With HSE, we obtain for Si2CGe (P3m1) a cell volume V (Z = 3) of 181.9 Å³.
With GGA-PBEsol, we obtain for Pt3Ni5Si4 (P3m1) a cell volume V (12 atoms) of 147.3 Å³.
With r2SCAN+rVV10, we obtain for ZnAlPO (P1) a cell volume V of 976.6 Å³ and a number of atoms in the cell of 64.
With GGA-PBEsol, we obtain for Au2HgCl2Br2 (C2) a cell volume V (Z = 2) of 397.0 Å³.
Calculations on Sn2SSe (R-3m) with MACE-MPA-0 (machine-learned potential) yield a cell volume V (hexagonal axes) of 317.3 Å³, a number of formula units Z of 3 and a volume per atom of 26.44 Å³.
Calculations on Cu2AuAl (P4/mmm) with AM05 yield a cell volume V (Z = 1) of 53.76 Å³.
Calculations on Pb2YSbO6 (Fm-3m) with GGA-PBEsol yield a cell volume V (Z = 4) of 574.1 Å³ and a volume per atom of 14.35 Å³.
Calculations on B3AlP2As2 (Cm) with vdW-DF-C09 yield a cell volume V (Z = 2) of 239.9 Å³.
Calculations on tetragonal PbTiO3 with HSE06+D3 yield a cell volume V of 61.40 Å³, a number of atoms in the cell of 5 and a volume per atom of 12.28 Å³.
With PET-OMat-S (machine-learned potential), we obtain for CdHgTe2 (P-4m2) a cell volume V of 146.8 Å³, a number of atoms in the cell of 4 and a volume per atom of 36.70 Å³.
With GFN1-xTB (tight binding), we obtain for Ge11Si (P3m1) a cell volume V (Z = 1) of 290.0 Å³ and a volume per atom of 24.16 Å³.
With r2SCAN+rVV10, we obtain for RbAuS (Cmcm) a cell volume V (12 atoms) of 345.7 Å³.
Calculations on Sc3InN4 (Pmmm) with MACE-MPA-0 (machine-learned potential) yield a cell volume V of 94.48 Å³ and a number of formula units Z of 1.
With r²SCAN, we obtain for CuCrRuO6 (P-31c) a cell volume V of 179.1 Å³, a number of formula units Z of 2 and a volume per atom of 9.950 Å³.
Calculations on Hf3WGe3Si5 (P2) with GGA-PBE yield a cell volume V of 193.6 Å³ and a number of atoms in the cell of 12.
Calculations on CuAs2O4 (P4_2/mbc) with revTPSS yield a cell volume V (28 atoms) of 427.6 Å³ and a volume per atom of 15.27 Å³.
Calculations on K3CoF6 (Fm-3m) with r2SCAN+U yield a cell volume V (Z = 4) of 629.2 Å³.
With r²SCAN, we obtain for Na2ErCl4F (Immm) a cell volume V of 443.8 Å³ and a number of formula units Z of 2.
Calculations on KSnH3 (Pm-3m) with GGA-PBEsol yield a cell volume V of 79.23 Å³, a number of formula units Z of 1 and a volume per atom of 15.85 Å³.
Calculations on In4SbAs3 (P-43m) with GGA-PBE yield a cell volume V of 248.3 Å³, a number of formula units Z of 1 and a volume per atom of 31.03 Å³.
With LDA, we obtain for BaSrPt (P4/nmm) a cell volume V (6 atoms) of 190.2 Å³.
With PET-OMAD-S (machine-learned potential), we obtain for PbGe5C2 (Pmm2) a cell volume V (Z = 1) of 148.2 Å³.
With r2SCANh, we obtain for PbFeO(BO3) (Pnma) a cell volume V of 352.0 Å³ and a number of formula units Z of 4.
With GGA-PBEsol, we obtain for Pb5SnSe6 (C2/m) a cell volume V of 670.0 Å³ and a number of formula units Z of 2.
With r²SCAN, we obtain for Ca3Ni2As4 (C2/m) a cell volume V of 363.6 Å³, a number of atoms in the cell of 18 and a volume per atom of 20.20 Å³.
Calculations on Ti2TaRu3 (P4/mmm) with GGA-PBEsol yield a cell volume V of 87.35 Å³, a number of formula units Z of 1 and a volume per atom of 14.56 Å³.
With GGA-PBEsol, we obtain for VMnRu2 (P4/mmm) a cell volume V (Z = 1) of 51.90 Å³.
Calculations on bct Si (I4/mmm) with GGA-PBEsol yield a cell volume V (8 atoms) of 170.1 Å³.
Calculations on LiHgN (R3m) with GGA-PBEsol yield a cell volume V (hexagonal axes, 18 atoms) of 266.4 Å³.
Calculations on As2S3 (Ia-3) with r2SCAN+rVV10 yield a cell volume V of 973.6 Å³ and a number of atoms in the cell of 40.
Calculations on C16H48Ge4Ga2P2 (P-1) with rVV10 yield a cell volume V of 712.4 Å³ and a number of formula units Z of 1.
With r2SCAN+rVV10, we obtain for CsMgI3 (P6_3/mmc) a cell volume V of 400.7 Å³ and a number of formula units Z of 2.